DFT results

Within DFT (PBE), cubic indium arsenide (F-43m, No. 216) is found to have a conventional cell volume (Z = 4) of 237.2 Å³.

PbTcO3 (Fd-3m) was studied in r2SCAN meta-GGA, where its volume of the unit cell equals 1115 Å³ and its number of formula units Z equals 16.

Ru2RhCo (P2/m, No. 10) was studied in DFT (PBE), where its volume of the unit cell (Z = 1) equals 52.70 Å³.

Within r²SCAN+D3(BJ), Te2As2S (R-3m, No. 166) is found to have a cell volume (hexagonal axes, 15 atoms) of 381.7 Å³.